Simulation summary

1. In2Ga2Al3N7 [No. 8]: DFT-PBEsol unit cell volume 335.9 Å³, number of formula units Z 2
2. tetragonal V5Si3: DFT-r2SCAN unit cell volume 416.0 Å³, number of formula units Z 4
3. Sc3Mn2Zn [No. 123]: DFT (LDA) unit cell volume (Z = 1) 93.91 Å³
4. K2PdSe10 [Pbam]: AM05 unit cell volume (52 atoms) 1582 Å³
5. RbZnVF6 [No. 74]: PBE+U unit cell volume (36 atoms) 590.4 Å³
6. rock-salt GeSe: DFT-PBE unit cell volume (Z = 4) 181.7 Å³
7. MgInF5 [No. 15]: DFT-HSE06 unit cell volume (Z = 4) 369.8 Å³
8. CdBiO2Cl [No. 63]: DFT-PBEsol unit cell volume 356.4 Å³, number of formula units Z 4
9. Mn3NiSn8 [No. 89]: DFT-r2SCAN (remark: not the ground state) unit cell volume 249.3 Å³, number of formula units Z 1, volume per atom 20.77 Å³
10. Li4CdAs2 [R3m]: r2SCAN+rVV10 unit cell volume (hexagonal axes, 21 atoms) 351.1 Å³
11. Y3ScIn4 [No. 123]: MACE-MPA-0 (machine-learned potential) unit cell volume 208.1 Å³, number of formula units Z 1
12. MgCu2HfSe4 [No. 82]: DFT-PBEsol unit cell volume 372.9 Å³, number of atoms in the cell 16
13. Cs4V2O7 [No. 194]: PBE+U unit cell volume 661.2 Å³, number of formula units Z 2, volume per atom 25.43 Å³
14. Ba2NdFeO6 [No. 225]: r2SCAN+U unit cell volume 582.4 Å³, number of atoms in the cell 40
15. Ti6RuTeSe [No. 174]: DFT-PBEsol unit cell volume (Z = 1) 148.2 Å³, volume per atom 16.47 Å³
16. SrCaNBr [No. 10]: DFT-PBEsol unit cell volume 176.4 Å³, number of formula units Z 2
17. AlGaO3 [No. 161]: MACE-MPA-0 (machine-learned potential) unit cell volume (hexagonal axes, Z = 6) 279.4 Å³
18. Sn4Si9C [No. 8]: GFN1-xTB (tight binding) unit cell volume (Z = 2) 592.7 Å³
19. HgBe4Se2Te3 [No. 160]: DFT-HSE06 unit cell volume (hexagonal axes, 30 atoms) 673.7 Å³
20. CaZrWO6 [No. 149]: BEEF-vdW unit cell volume (9 atoms) 126.3 Å³
21. Ir2CuGa [No. 225]: DFT-r2SCAN unit cell volume (Z = 4) 213.1 Å³
22. YTaO4 [No. 141]: DFT-PBE unit cell volume 358.1 Å³, number of formula units Z 4
23. Ga7P3As3Sb [No. 160]: DFT-r2SCAN unit cell volume (hexagonal axes) 943.5 Å³, number of formula units Z 3
24. Mn2SiTeF6 [No. 5]: r2SCAN+U unit cell volume 339.8 Å³, number of formula units Z 2